{"formula": "RbFeI3", "sg": "P63/mmc, #194", "case": "spins parallel", "xc": "LDA", "net moment [μB/atom]": 0.80}